r2SCAN+rVV10 predicts that cubic CdSe(100)/cubic GaSb(100), lattice match 2 has a shortest cross-interface distance d<sub>min</sub> of 2.56 Å.

r2SCAN+rVV10 predicts that Pnma Co2Si(001) on P21/m V2O5(001) has a shortest film–substrate distance of 1.69 Å and an interfacial dipole energy of -2.56 eV.

r2SCAN+rVV10 gives cubic Mo(110)/cubic CaO(100), lattice match 2 a shortest film–substrate distance of 2.03 Å and an interfacial dipole energy of 2.86 eV.

r2SCAN+rVV10 gives hexagonal Re(0001)/trigonal Er<sub>2</sub>O<sub>2</sub>Se(0001) a shortest film–substrate distance of 2.25 Å and an interfacial dipole energy of 1.40 eV.

r2SCAN+rVV10 predicts that Fd-3m YNi2(111) on P63/mmc MoS2(0001) has a shortest film–substrate distance of 2.14 Å.

r2SCAN+rVV10 gives Im-3m Nb(110) on I41/amd ThSiO4(110) a shortest film–substrate distance of 2.10 Å and an interfacial dipole energy of 1.07 eV.

r2SCAN+rVV10 gives cubic Rh(100)/tetragonal SrWO<sub>4</sub>(001) a shortest film–substrate distance of 2.04 Å and an interfacial dipole energy of 0.867 eV.

r2SCAN+rVV10 predicts that hexagonal Nb<sub>2</sub>AlC(0001)/tetragonal Cu<sub>2</sub>ZnGeSe<sub>4</sub>(101) has a shortest film–substrate distance of 2.51 Å and an interfacial dipole energy of -0.03 eV.

r2SCAN+rVV10 predicts that I4/mmm ZrAl3(001) on P213 FeSi(100) has a shortest film–substrate distance of 2.24 Å and an interfacial dipole energy of -0.451 eV.

r2SCAN+rVV10 predicts that cubic Au(111)/orthorhombic Ba<sub>2</sub>ZnBi<sub>2</sub>(010) has a shortest film–substrate distance of 2.89 Å and an interfacial dipole energy of 2.61 eV.

r2SCAN+rVV10 gives Cmcm ScSi(010) on I-42d ZnSnAs2(110) a shortest film–substrate distance of 2.60 Å and an interfacial dipole energy of -1.98 eV.

r2SCAN+rVV10 gives Fm-3m Al(100) on R-3m RbTbSe2(10-14), fit 2 a shortest film–substrate distance of 2.60 Å and an interfacial dipole energy of 1.17 eV.

r2SCAN+rVV10 gives P6/mmm AlB2(10-12) on I-42d MgGeAs2(101) a shortest film–substrate distance of 2.11 Å and an interfacial dipole energy of 1.06 eV.

r2SCAN+rVV10 predicts that rhombohedral PtTe(0001)/cubic Na<sub>2</sub>Se(111) has a shortest film–substrate distance of 3.14 Å and an interfacial dipole energy of 0.985 eV.

r2SCAN+rVV10 predicts that P63/mmc PtSb(10-10) on R-3m Bi2Se3(0001) has a shortest film–substrate distance of 3.02 Å and an interfacial dipole energy of -0.22 eV.

r2SCAN+rVV10 gives Fm-3m Cu(111) on P-3m1 MgBr2(0001) a shortest film–substrate distance of 3.16 Å and an interfacial dipole energy of 0.853 eV.